DFT results

With r²SCAN with HSE06 band edges, we obtain for chromium on the copper site in wittichenite BiCu₃S₃ (at (0.06, 0.17, 0.6) on Wyckoff site 4a, growth optimized to form this defect) a defect formation energy ΔH_D,q (q = +2, E_F = E_V) of 0.49 eV, a defect formation energy ΔH_D,q (q = +1, E_F = E_V) of 0.81 eV, a defect formation energy ΔH_D,q (q = 0, E_F = E_V) of 1.80 eV and a defect formation energy ΔH_D,q (q = -1, E_F = E_V) of 3.25 eV.
With r²SCAN with HSE06 band edges, we obtain for a zirconium interstitial in tetragonal Hf₃ZrO₈ (space group I-42m) (at the chemical potential limit most favorable to the defect) (remark: further charges may be stable) a defect formation energy ΔH_D,q (q = +1, E_F = E_V) of -0.23 eV and a defect formation energy ΔH_D,q (q = 0, E_F = E_V) of 4.22 eV.
With r²SCAN with HSE06 band edges, we obtain for antisite sulfur on the cadmium sublattice in rhombohedral Cd₄ZnS₅ (space group R3m) (at (0, 0, 0.2) on Wyckoff site 3a, growth optimized to form this defect) a defect formation energy ΔH_D,q (q = +2, E_F = E_V) of 1.18 eV, a defect formation energy ΔH_D,q (q = +1, E_F = E_V) of 1.40 eV, a defect formation energy ΔH_D,q (q = 0, E_F = E_V) of 2.09 eV, a defect formation energy ΔH_D,q (q = -1, E_F = E_V) of 3.81 eV and a defect formation energy ΔH_D,q (q = -2, E_F = E_V) of 5.78 eV.
Calculations on C on N's site in SrSi6N8 (space group Imm2) (site 4d at 0 0.32 0.14, in the growth that favours it most) with r²SCAN with HSE06 band edges yield a defect formation energy ΔH_D,q (q = +1, E_F = E_V) of 1.53 eV, a defect formation energy ΔH_D,q (q = 0, E_F = E_V) of 2.02 eV and a defect formation energy ΔH_D,q (q = -1, E_F = E_V) of 3.67 eV.
Calculations on fluorine on the oxygen site in orthorhombic Nb₂O₂(SO₄)₃ (space group Pna2₁) (at (0.12, 0.65, 0.23) on Wyckoff site 4a, growth optimized to form this defect) with r²SCAN with HSE06 band edges yield a defect formation energy ΔH_D,q (q = +1, E_F = E_V) of -2.67 eV and a defect formation energy ΔH_D,q (q = 0, E_F = E_V) of 0.77 eV.
With r²SCAN with HSE06 band edges, we obtain for a lithium interstitial in half-Heusler LiAlGe (at the chemical potential limit most favorable to the defect) a defect formation energy ΔH_D,q (q = +1, E_F = E_V) of 0.15 eV and a defect formation energy ΔH_D,q (q = 0, E_F = E_V) of 0.55 eV.
With r²SCAN with HSE06 band edges, we obtain for Cl on S's site in Sc2SeS2 (space group Immm) (in the growth that favours it most) a defect formation energy ΔH_D,q (q = +1, E_F = E_V) of -1.29 eV and a defect formation energy ΔH_D,q (q = 0, E_F = E_V) of 0.81 eV.
With r²SCAN with HSE06 band edges, we obtain for a potassium vacancy defect in trigonal CsK₂Ho(PO₄)₂ (space group P-3m1) (at the chemical potential limit most favorable to the defect) (remark: further charges may be stable) a defect formation energy ΔH_D,q (q = 0, E_F = E_V) of 1.07 eV and a defect formation energy ΔH_D,q (q = -1, E_F = E_V) of 2.68 eV.
Calculations on a barium vacancy defect in trigonal BaGeTeO₆ (space group P312) (at the chemical potential limit most favorable to the defect) with r²SCAN with HSE06 band edges yield a defect formation energy ΔH_D,q (q = +4, E_F = E_V) of 0.20 eV, a defect formation energy ΔH_D,q (q = +3, E_F = E_V) of 0.87 eV, a defect formation energy ΔH_D,q (q = +1, E_F = E_V) of 4.46 eV, a defect formation energy ΔH_D,q (q = -1, E_F = E_V) of 6.42 eV and a defect formation energy ΔH_D,q (q = -2, E_F = E_V) of 8.36 eV.
Calculations on antisite cesium on the rubidium sublattice in monoclinic Cs₂RbGe₂Br₇ (space group C2/m) (reservoirs: phases into which the host would decompose) with r²SCAN+rVV10 with HSE06 band edges (remark: Its formation energy is below zero at every Fermi level, so either the crystal takes up this defect in bulk, or a competing phase that would limit it isn't listed) yield a defect formation energy ΔH_D,q (q = 0, E_F = E_V) of -0.17 eV.
With r²SCAN with HSE06 band edges, we obtain for tin on the bismuth site in cubic ZrCoBi (space group F-43m) (at the chemical potential limit most favorable to the defect) a defect formation energy ΔH_D,q (q = 0, E_F = E_V) of 0.45 eV and a defect formation energy ΔH_D,q (q = -1, E_F = E_V) of 0.46 eV.
Calculations on fluorine on the sulfur site in nowackiite (Cu₆Zn₃As₄S₁₂) (Wyckoff position 9b at (0.11, 0.36, 0.74), most favourable chemical potential limit for the defect) with r²SCAN with HSE06 band edges (remark: further charges may be stable) yield a defect formation energy ΔH_D,q (q = +1, E_F = E_V) of 1.63 eV, a defect formation energy ΔH_D,q (q = 0, E_F = E_V) of 1.07 eV, a defect formation energy ΔH_D,q (q = -1, E_F = E_V) of 1.91 eV, a defect formation energy ΔH_D,q (q = -2, E_F = E_V) of 3.37 eV and a defect formation energy ΔH_D,q (q = -3, E_F = E_V) of 4.62 eV.